{"compound": "Zr2Mg", "space_group": "I4/mmm", "method": "r2SCAN", "bulk modulus [GPa]": 62}
{"compound": "Al4Mo3Ge2", "space_group": "C2", "method": "r2SCAN", "bulk modulus [GPa]": 169}
{"compound": "MnCrTi3P6O24", "space_group": "P1", "method": "r2SCAN+U", "bulk modulus [GPa]": 113}
{"compound": "Ag2In2SeSTe2", "space_group": "C2", "method": "SevenNet-0 (machine-learned potential)", "bulk modulus [GPa]": 38}
{"compound": "MgHg2ZnSe4", "space_group": "R3m", "method": "HISS", "bulk modulus [GPa]": 57}
{"compound": "Sn5AuSb4", "space_group": "I4/mmm", "method": "r2SCAN+rVV10", "bulk modulus [GPa]": 63}
{"compound": "NbSc2B6", "space_group": "P6/mmm", "method": "r2SCAN", "bulk modulus [GPa]": 231}
{"compound": "Pt4ScMgGe2", "space_group": "Amm2", "method": "PET-OMAD-S (machine-learned potential)", "bulk modulus [GPa]": 154}
{"compound": "Sn3S2Se4", "space_group": "P3m1", "method": "rVV10", "bulk modulus [GPa]": 35}
{"compound": "GaAl2Ni3Fe3Ta3", "space_group": "Imm2", "method": "SevenNet-0 (machine-learned potential)", "bulk modulus [GPa]": 198}
{"compound": "Mg6SeS2Te3", "space_group": "P31m", "method": "PET-MAD-S 1.6 (machine-learned potential)", "bulk modulus [GPa]": 43}
{"compound": "Sn2Pt4LaCa", "space_group": "P-6m2", "method": "r2SCAN", "bulk modulus [GPa]": 96}